Cd2PbSiSb4 (I-42m) was studied in PET-OMat-S (machine-learned potential), where its unit cell volume (16 atoms) equals 552.5 Å³.
Within vdW-DF-C09, HfAuGa (P-6m2) is found to have a cell volume V of 105.8 Å³ and a number of formula units Z of 2.
Within r²SCAN+rVV10, HgCd₃Te₄ (Pmm2) is found to have a volume of the unit cell of 277.1 Å³, a number of formula units Z of 1 and a volume per atom of 34.64 Å³.
CaLaTeSe (R3m) was studied in r²SCAN+rVV10, where its unit cell volume (hexagonal axes, 12 atoms) equals 356.2 Å³.
Within PET-OMat-S (machine-learned potential), MoV₂TaP₄ (Pmm2) is found to have a conventional cell volume of 114.3 Å³ and a number of formula units Z of 1.
Within r²SCAN+D3(BJ)-ATM+SOC, C₅H₅FIN (P2₁/m) is found to have a volume of the conventional unit cell of 355.8 Å³ and a number of formula units Z of 2.
Within r2SCAN, GaMnNi₂ (P4/mmm) is found to have a unit cell volume (4 atoms) of 48.20 Å³.
Within PET-OMAD-S (machine-learned potential), VRe4 (Fmmm) is found to have a unit cell volume of 286.3 Å³ and a number of atoms in the cell of 20.
Within r2SCAN, ZrPtCu (Pnma) is found to have a cell volume of 198.2 Å³ and a number of atoms in the cell of 12.
Within PBEsol, Al₂CuPtNi₂ (P4̄m2) is found to have a conventional cell volume of 90.03 Å³ and a number of atoms in the cell of 6.
Al₃AuCu₂Zr₃ (P6̄2m) was studied in rMS-RPBEl, where its volume of the conventional unit cell (9 atoms) equals 155.7 Å³.
barium nickel tungstate (R3̄m) was studied in r2SCAN, where its unit cell volume (hexagonal axes) equals 822.6 Å³ and its number of atoms in the cell equals 60.
PdAgBi (P63/mmc) was studied in r²SCAN+rVV10, where its unit cell volume equals 118.9 Å³, its number of formula units Z equals 2 and its volume per atom equals 19.82 Å³.
Sn₄HgS₅ (R3̄m) was studied in r2SCAN, where its cell volume V (hexagonal axes) equals 713.3 Å³ and its number of atoms in the cell equals 30.
PbVNi₂ (Cmcm) was studied in r2SCAN, where its unit cell volume (Z = 4) equals 266.7 Å³.
Within r2SCAN, Gd₂BaK₂O₅ (R3m) is found to have a unit-cell volume (hexagonal axes) of 528.3 Å³ and a number of formula units Z of 3.
Within r2SCAN, Y2Sb (P4/nmm) is found to have a volume of the unit cell of 169.8 Å³ and a number of atoms in the cell of 6.
Within r2SCAN, AlNbNi₂ (Fm3̄m) is found to have a volume of the conventional unit cell (16 atoms) of 210.2 Å³.
Within MACE-MPA-0 (machine-learned potential), Al₂Pt₅U (I4/mmm) is found to have a cell volume of 258.4 Å³ and a number of atoms in the cell of 16.
Be₂Zn₃Te₅ (C2) was studied in HSE06, where its unit-cell volume equals 522.2 Å³, its number of formula units Z equals 2 and its volume per atom equals 26.11 Å³.
defect chalcopyrite Al₂HgS₄ was studied in PBEsol+D3(BJ), where its cell volume equals 294.5 Å³ and its number of atoms in the cell equals 14.
Sn₂TaS₃TeSe₂ (Cm) was studied in rev-vdW-DF2, where its unit cell volume (Z = 2) equals 451.5 Å³.
Within r2SCAN, RbCaH3 (Pm-3m) is found to have a unit cell volume (5 atoms) of 92.05 Å³.
Within PBE+D3(BJ), In4SeS3 (P3m1) is found to have a cell volume V of 216.1 Å³ and a number of atoms in the cell of 8.